Calculations on Mg3Ni in P42/mnm with r²SCAN yield a conventional cell volume (16 atoms) of 313.0 Å³.
Calculations on TiV4C5 in R-3m with r²SCAN yield a unit cell volume (hexagonal axes, Z = 3) of 273.7 Å³.
With r2SCAN-L, we obtain for ordered Co6Hf0.5Ti0.5Si4 in P-6m2 a unit cell volume (22 atoms) of 255.1 Å³.
Calculations on KSn2Cl5 in I4/mcm with r2SCAN+rVV10 yield a volume of the unit cell of 860.2 Å³, a number of formula units Z of 4 and a volume per atom of 26.88 Å³.
With GGA-PBEsol, we obtain for Ag4TiMg in Cmmm a unit cell volume (Z = 2) of 200.4 Å³ and a volume per atom of 16.70 Å³.
Calculations on Mn2LaGe2N in Cmmm with r²SCAN yield a cell volume V (12 atoms) of 192.0 Å³.
Calculations on Bi2GaScS6 in Pm with r²SCAN yield a volume of the conventional unit cell of 250.8 Å³ and a number of atoms in the cell of 10.
With GGA-PBE, we obtain for TaTiC in Cmmm a volume of the conventional unit cell of 163.7 Å³ and a number of formula units Z of 4.
Calculations on ScZnKS3 in Cmcm with r2SCAN+rVV10 yield a volume of the unit cell of 530.2 Å³, a number of formula units Z of 4 and a volume per atom of 22.09 Å³.
With r2SCAN+rVV10, we obtain for SnPt2Au in P4/mmm a unit cell volume of 67.17 Å³ and a number of atoms in the cell of 4.
Calculations on Au3In in Pmmn with PET-MAD-S 1.6 (machine-learned potential) yield a conventional cell volume of 149.3 Å³ and a number of formula units Z of 2.
With r2SCAN+rVV10, we obtain for lithium metavanadate in C2/m a cell volume V of 263.2 Å³ and a number of formula units Z of 4.